Calculated properties

r²SCAN predicts that CmHO in F-43m has a unit-cell volume of 163.4 Å³ and a number of atoms in the cell of 12.
DFT-LDA gives Cs₄HFBr₂ in P2/m a unit-cell volume (8 atoms) of 273.7 Å³ and a volume per atom of 34.22 Å³.
r²SCAN gives Pb$_2$Mg$_2$NaK$_3$ in Pm a unit-cell volume of 303.9 Å³ and a number of formula units Z of 1.
r²SCAN gives Ga$_5$InB$_2$P$_8$ in R3m a unit-cell volume (hexagonal axes) of 898.8 Å³ and a number of formula units Z of 3.
r²SCAN predicts that WGe2 in I4/mmm has a unit-cell volume of 90.34 Å³, a number of formula units Z of 2 and a volume per atom of 15.06 Å³.
r²SCAN gives ZnCuLuAs$_2$ in P3m1 a unit-cell volume of 94.55 Å³, a number of atoms in the cell of 5 and a volume per atom of 18.91 Å³.
r2SCAN+rVV10 predicts that NiLaSi in Fdd2 has a unit-cell volume (Z = 8) of 485.3 Å³.
r2SCAN+rVV10 gives Au$_6$Ge$_5$S$_9$ in P222$_1$ a unit-cell volume of 880.4 Å³, a number of formula units Z of 2 and a volume per atom of 22.01 Å³.
GGA-PBE predicts that Co$_3$Fe$_{13}$ in P4/mmm has a unit-cell volume of 184.2 Å³ and a number of formula units Z of 1.
GGA-PBE gives Sn$_4$MgSe$_3$Te$_2$ in Cm a unit-cell volume of 578.8 Å³, a number of atoms in the cell of 20 and a volume per atom of 28.94 Å³.
HSE predicts that KSbO3 in R-3 has a unit-cell volume (hexagonal axes) of 462.9 Å³ and a number of formula units Z of 6.
HSE gives PbO2 in C2/m a unit-cell volume (Z = 6) of 264.8 Å³ and a volume per atom of 14.71 Å³.